AM05 run on Ba2Mg3Al (R-3m, No. 166), neutral Ba-on-Mg antisite defect (Ba_Mg), calculated in a cell of 24 atoms finished: DOS near EF (about ±0.4 eV) = 0.793 states/eV per atom
DFT (PBEsol) run on Ti2ZrRh3 (P4/mmm) finished: DOS near EF (about ±0.4 eV) = 0.926 states/eV per atom
DFT (PBEsol) run on PtAu (P4/mmm, No. 123), superlattice with a 1 + 1 repeat finished: DOS near EF (about ±0.4 eV) = 0.974 states/eV per atom, free-carrier plasma energy averaged over all directions = 6.954 eV, ab-plane unscreened plasma frequency = 7.114 eV, unscreened plasma frequency along c = 6.623 eV, ⟨ρλ⟩ (orientational average) = 7.380 10⁻¹⁶ Ω m², resistivity–mean free path product in the basal plane = 6.866 10⁻¹⁶ Ω m²
DFT (PBEsol) run on NaUO4 (R-3m) finished: DOS near EF (about ±0.4 eV) = 0.391 states/eV per atom
r²SCAN+SOC run on Zr5SnSb2 (C2/c, No. 15), In-for-Sn substitution (In_Sn), 1-in-4 replacement finished: DOS near EF (about ±0.4 eV) = 0.713 states/eV per atom
r²SCAN+D3(BJ)-ATM run on Sr5Pd2Sn (Fmmm, No. 69), neutral Sn-on-Pd antisite defect (Sn_Pd), calculated in a cell of 32 atoms finished: DOS near EF (about ±0.4 eV) = 0.520 states/eV per atom
optB88-vdW run on Sc3Zr (I4/mmm) finished: DOS near EF (about ±0.4 eV) = 1.575 states/eV per atom
r²SCAN+rVV10 run on L12 NbCo3 finished: DOS near EF (about ±0.4 eV) = 0.823 states/eV per atom
TM run on 1T-HfTe2 (P-3m1, No. 164) finished: DOS near EF (about ±0.4 eV) = 0.238 states/eV per atom
rev-vdW-DF2 run on NiPdPt6Ge4 (Pm) finished: DOS near EF (about ±0.4 eV) = 0.304 states/eV per atom
HISS run on VNiSb (Pnma, No. 62), using the VNiAs cell parameters finished: DOS near EF (about ±0.4 eV) = 0.327 states/eV per atom
r²SCAN+rVV10 run on ZrCoNiSn (F-43m), Fe substituting for Co, 1 in 8 (remark: doubtful: the cells may be in different spin or electronic states, so their differences needn't come from the stated change) finished: DOS near EF (about ±0.4 eV) = 0.548 states/eV per atom
DFT (PBEsol) run on Hf3Zr3MnInBi (P3, No. 143), superlattice with a 2 + 2 repeat finished: DOS near EF (about ±0.4 eV) = 0.994 states/eV per atom
DFT (PBEsol) run on Cd6STeSe4 (C2/m, No. 12) finished: DOS near EF (about ±0.4 eV) = 0.337 states/eV per atom
OFR2 run on Sc4Ag4AlIn3 (Imm2) finished: DOS near EF (about ±0.4 eV) = 0.675 states/eV per atom
DFT-LDA run on Ti3WAl2 (P4/mmm) finished: DOS near EF (about ±0.4 eV) = 0.762 states/eV per atom
DFT (PBEsol) run on Mg4La5Y3 (I4/mmm, No. 139) finished: DOS near EF (about ±0.4 eV) = 1.188 states/eV per atom, arithmetic mean of the Voigt and Reuss shear moduli = 23.22 GPa, Young's modulus (Voigt–Reuss–Hill average) = 57.23 GPa, Γ-point frequency of the computational cell's topmost phonon branch = 212.7 cm^-1, excess enthalpy over a mechanical mixture of P4/mmm MgLa2 and P4/mmm MgY2 = -3.246 meV/atom, polycrystalline Poisson's ratio ν (Hill average) = 0.232
SCAN+rVV10 run on SrPtAl6 (P4/mmm, No. 123), neutral Pt vacancy (V_Pt), calculated in a cell of 32 atoms finished: DOS near EF (about ±0.4 eV) = 0.287 states/eV per atom
r2SCAN meta-GGA run on TiNb4Ge3 (I4/mcm, No. 140) finished: DOS near EF (about ±0.4 eV) = 0.600 states/eV per atom
DFT-LDA run on Ta2W3CrN6 (C2/m) finished: DOS near EF (about ±0.4 eV) = 0.420 states/eV per atom
SOGGA run on Sn2Ge3C (Cm), neutral C interstitial, 30-atom cell finished: DOS near EF (about ±0.4 eV) = 0.192 states/eV per atom
SCAN+rVV10 run on Ca3Zn2Ga9 (C2/m, No. 12) finished: DOS near EF (about ±0.4 eV) = 0.319 states/eV per atom
r²SCAN+D3(BJ)-ATM run on VPd3 (Pm-3m) finished: DOS near EF (about ±0.4 eV) = 0.904 states/eV per atom, spin polarisation of the electronic states near the Fermi level = 54.43 %, maximum local spin moment = 1.847 μ_B
DFT (PBEsol) run on Ba2NiBiO6 (Fm-3m, No. 225), Ge-for-Ni substitution (Ge_Ni), 1-in-4 replacement finished: DOS near EF (about ±0.4 eV) = 0.504 states/eV per atom
r2SCAN meta-GGA run on HfZr5C6 (C2/m, No. 12) finished: DOS near EF (about ±0.4 eV) = 0.136 states/eV per atom
r²SCAN+SOC run on LaCu10In (Pmmm, No. 47), neutral Cu vacancy (V_Cu) (site 1 of 5), calculated in a cell of 24 atoms finished: DOS near EF (about ±0.4 eV) = 0.397 states/eV per atom
r²SCAN-L run on ZrIrPdAl (F-43m, No. 216) finished: DOS near EF (about ±0.4 eV) = 0.586 states/eV per atom
HISS run on ZrCo3Si2 (P6/mmm, No. 191), Sn-for-Si substitution (Sn_Si), 1-in-12 replacement finished: DOS near EF (about ±0.4 eV) = 0.266 states/eV per atom
revTPSS run on BaFe2Al9 (P6/mmm, No. 191), neutral Al vacancy (V_Al) (10-fold site), calculated in a cell of 24 atoms finished: DOS near EF (about ±0.4 eV) = 0.545 states/eV per atom
mTASK run on Hf4SSe5Te2 (P3m1, No. 156), neutral Te-on-Se antisite defect (Te_Se) (site 2 of 5), calculated in a cell of 36 atoms finished: DOS near EF (about ±0.4 eV) = 0.115 states/eV per atom
TM run on Y2MnS4 (Cmc2_1, No. 36), FM state finished: DOS near EF (about ±0.4 eV) = 0.156 states/eV per atom, spin polarisation of the electronic states near the Fermi level = 85.10 %, maximum local spin moment = 4.288 μ_B
OFR2 run on VMo (Pm-3m, No. 221), superlattice with a 1 + 1 repeat finished: DOS near EF (about ±0.4 eV) = 0.855 states/eV per atom